DFT results

DD-r2SCANH predicts that orthorhombic Ca2PN3 in Cmce has a calculated bandgap of 4.6 eV. r2SCAN with HSE06 band edges gives a substitutional C impurity at the O site in rhombohedral La6MoO12 in R-3 (at (0.04, 0.18, 0.89), Wyckoff 18f, defect E_form minimized over allowed chemical potentials) a formation energy E_f of the defect with charge +4 for a Fermi level at the top of the valence band of -3.85 eV, a formation energy E_f of the defect with charge +3 for a Fermi level at the top of the valence band of -2.77 eV, a formation energy E_f of the defect with charge +2 for a Fermi level at the top of the valence band of -1.30 eV, a formation energy E_f of the defect with charge +1 for a Fermi level at the top of the valence band of 1.25 eV, a formation energy E_f of the defect with charge -1 for a Fermi level at the top of the valence band of 7.20 eV and a formation energy E_f of the defect with charge -2 for a Fermi level at the top of the valence band of 9.04 eV. HSE06 + SOC predicts that holes in Mg2InSbO6 in R3 has a Seebeck coefficient α for a doping density of 1e+18/cm³ at 300 K of 800 μV K⁻¹, a Seebeck coefficient α for a doping density of 1e+19/cm³ at 300 K of 601 μV K⁻¹, a Seebeck coefficient α for a doping density of 1e+20/cm³ at 300 K of 403 μV K⁻¹ and a Seebeck coefficient α for a doping density of 1e+21/cm³ at 300 K of 207 μV K⁻¹. r2SCAN+U gives trigonal FeAlTeO6 in P-31c an average vibrational frequency of the iron atoms of 223 1/cm, an average vibrational frequency of the aluminum atoms of 425 1/cm, an average vibrational frequency of the tellurium atoms of 264 1/cm and an average vibrational frequency of the oxygen atoms of 498 1/cm. HSE predicts that tetragonal TlNdTe4 in P4/nbm (remark: 4f levels left out) has a calculated minimum direct energy gap of 1.61 eV and a calculated SOC-corrected band gap of 0.52 eV. r²SCAN predicts that orthorhombic CaIrZn2 in Cmcm has an absorption cross section per particle volume (C_abs/V) for a small sphere immersed in water, 400 to 700 nm of 16 μm²/μm³ and an absorption cross section per particle volume (C_abs/V) for a small sphere immersed in water, 700 to 1350 nm of 5.8 μm²/μm³. r2SCAN+D3(BJ)-ATM predicts that cubic Mg2Ta2O7 in Fd-3m has a direction-averaged hole mass mh (harmonic mean) of 1.647 m_e. r2SCAN+U predicts that TiTaO4 in Cmm2 has a volume per atom of 11 Å3/atom. When K2LiAlH6 (R-3m) at ambient pressure is measured, the density is 1.571 g/cm³. r²SCAN gives K2LiAlH6 in Fm-3m (at 3 GPa) a lattice parameter a of 7.573 angstrom, a density of 1.808 g/cm3, an average nearest-neighbor distance ⟨dNN⟩ of 1.967 angstrom, a minimum first-shell distance around K of 2.681 angstrom, a first-shell K bond distance (max.) of 2.681 angstrom and a relative volume variation of -7.635 %. GGA-PBEsol gives cubic MgMnCuPt in F-43m (remark: not the ground state) an E_form of -0.2 eV per atom. r2SCAN+U predicts that orthorhombic Ag2CuO2 in Immm has an electric field gradient (EFG) Vzz at silver nuclei of -11.5 ×10²¹ V/m², a (Vxx − Vyy)/Vzz at the Ag site of 0.48, an electric field gradient (EFG) Vzz at copper nuclei of -2.93 ×10²¹ V/m², a (Vxx − Vyy)/Vzz at the Cu site of 0.31, a size of the Cu NMR quadrupolar coupling CQ of 15.6 MHz and a highest-frequency Cu NQR line of 7.93 MHz. r²SCAN gives tetragonal Pd6PtZn in P4/mmm a magnitude of the spin contribution to the platinum magnetic moment in the presence of SOC of 0.00 Bohr magnetons and a net spin magnetic moment including spin–orbit interaction of 0.00 μB per formula unit. r2SCAN+rVV10 predicts that a neutral missing O atom in monoclinic SO3 in P21/c (lattice site 4e, (x, y, z) = (0.29, 0.2, 0.44), at the O-rich chemical potential) has a formation energy before geometry optimization of 1.99 eV and a change in net magnetic moment of 0.0 Bohr magnetons. HSE gives electron carriers in double perovskite Ba2HoNbO6 a Seebeck coefficient α for a doping density of 1e+18/cm³ at 300 K of -658 μV K⁻¹, a Seebeck coefficient α for a doping density of 1e+19/cm³ at 300 K of -460 μV K⁻¹, a Seebeck coefficient α for a doping density of 1e+20/cm³ at 300 K of -265 μV K⁻¹ and a Seebeck coefficient α for a doping density of 1e+21/cm³ at 300 K of -88 μV K⁻¹. As measured, CsHSe (Pm-3m) has a formation enthalpy of -36.7 kcal/mol (298 K). vdW-DF2 gives monoclinic CsHSe in P21/m an E_form of -0.8 eV per atom. r2SCAN with HSE06 band edges predicts that Ge on In's site in MgZrIrIn in F-43m has a (+/0) CTL above the VBM of 1.09 eV and a (+/0) CTL below the CBM of 0.01 eV. r²SCAN gives a substitutional Ga impurity at the Pt site (site 5 of 7) in monoclinic Pt7Ag5 in Cm (sublattice concentration 1/21) a substitution energy E_sub of -1.2 eV. r2SCAN+rVV10 predicts that orthorhombic Er4HfAs2Se2S in Immm (remark: 4f moments left out) has a magnetic moment per atom of 0.0 μB per atom. r²SCAN gives rhombohedral Pd12Au6Al in R-3 a Pd–Al nearest-neighbor distance of 2.74 angstrom, a distance between nearest palladium atoms of 2.74 angstrom and a Pd–Au nearest-neighbor distance of 2.79 angstrom. HSE predicts that monoclinic Ba2Au6Tl5In in Pm (remark: doubtful: it includes the strain energy of another functional's geometry) has an E_form of -0.4 eV per atom. r²SCAN gives orthorhombic Ti4NbRu3 in Pmmm an E_form of -0.6 eV per atom. r2SCAN + SOC predicts that electron carriers in monoclinic RbSb2 in C2/m (remark: The undoped crystal's own electrons and holes change the coefficient by 10 μV/K or more up to 10¹⁸ per cm³ at 600 K and up to 10¹⁹ at 900 K, and the second set's often at heavier doping and lower temperature too. Those values hang on the gap, and on giving electrons and holes the same relaxation time. r2SCAN usually makes a gap too narrow. HSE06 gives these bands a gap of 0.83 eV) has a Seebeck coefficient α for a doping density of 1e+18/cm³ at 300 K of -458 μV K⁻¹, a Seebeck coefficient α for a doping density of 1e+19/cm³ at 300 K of -278 μV K⁻¹, a Seebeck coefficient α for a doping density of 1e+20/cm³ at 300 K of -143 μV K⁻¹ and a Seebeck coefficient α for a doping density of 1e+21/cm³ at 300 K of -54 μV K⁻¹. r²SCAN predicts that monoclinic YScMn2Si2C in Cm has an electric field gradient (EFG) Vzz at yttrium nuclei of -2.13 ×10²¹ V/m², a (Vxx − Vyy)/Vzz at the Y site of 0.95, an electric field gradient (EFG) Vzz at scandium nuclei of -1.46 ×10²¹ V/m², a (Vxx − Vyy)/Vzz at the Sc site of 0.89, a size of the Sc NMR quadrupolar coupling CQ of 7.79 MHz and a highest-frequency Sc NQR line of 1.53 MHz. SevenNet-0 (machine-learned potential) gives BaRh3Sn2 in P6/mmm a lowest ω_opt(Γ) (< 0 if imaginary) of 32.73 1/cm. GGA-PBEsol predicts that orthorhombic Sr2PtO4 in Cmmm has a transverse elastic wave velocity in the polycrystal of 2.660 km/s and a Debye temperature (elastic) of 347.4 K. r²SCAN gives a defect pair of a substitutional La impurity at the Hf site and a substitutional Ga impurity at the Hf site in ordered Hf0.5Zr0.5O2 in Pc (ordered alloy) (remark: the host may rearrange around Ga_Hf–La_Hf(0)) a (0/2-) CTL above the VBM of 0.76 eV. r²SCAN predicts that hexagonal Mg3Ni2PtIn3 in P-62m has an interband imaginary permittivity ε″ at 3 eV of 19 and an interband imaginary permittivity ε″ at 5 eV of 5.2. r²SCAN gives monoclinic CuAs3O8 in C2/m a density of 4.37 g/cm3. r²SCAN predicts that rhombohedral B6C in R-3m (300 K) has a median mean free path of heat-carrying phonons of 280 nm, a median heat-carrier speed of 8.5 km/s and a median τ of heat-carrying phonons of 29 ps. r2SCAN, at 300 K with vibrations predicts that monoclinic AlMoO4 in C2/m has a mean atomic volume at T = 300 K (r²SCAN, lattice vibrations included) of 9.92 Å3/atom. r2SCAN + SOC gives tetragonal MnGa2Se4 in P-42m a magnetic anisotropy constant K of -0.11 MJ/m³ and an E_MAE of -0.11 meV per magnetic atom. HSE predicts that rhombohedral Sr2ZnPtO6 in R-3 has an electronic dielectric constant of 11.1, a RI of 3.34, a Δn of 0.197, an optical reflectivity at photon energies below Eg of 0.290 and an electronic dipole polarizability of 22.9 Å³ per formula unit.